DFT results

DFT-HSE06 run on Ta6Mo5Co (space group Immm), neutral carbon in an interstitial position (C_i), 24-atom supercell, referenced to the pure elements (remark: doubtful: it includes the strain energy of another functional's geometry) finished: defect formation energy = -0.1 eV
DFT-HSE06 run on SnGe4Si9 (space group R3m), neutral vacancy on the silicon sublattice (V_Si) (site 3 of 9), 42-atom supercell, referenced to the pure elements (remark: doubtful: it includes the strain energy of another functional's geometry) finished: defect formation energy = 4.2 eV